Computed values

| Compound | Space group | Case | Functional | Heat-carrier mean free path (median) [nm] | Median speed of heat-carrying phonons [km/s] | Median τph (heat carriers) [ps] |
|---|---|---|---|---|---|---|
| ordered CaTe0.2Se0.8 | I4/m, no. 87 | at T = 300 K | r2SCAN+rVV10 | 35 | 2.4 | 14 |
| NbO2F | Cc | at 300 K | r2SCAN meta-GGA | 4.2 | 3.0 | 1.3 |
| Cu3TaTeSe2S | Cm, no. 8 | at T = 600 K | r2SCAN meta-GGA | 37 | 1.8 | 19 |
| LiMgN | Pnma, no. 62 | at T = 300 K | r2SCAN meta-GGA | 25 | 5.6 | 3.6 |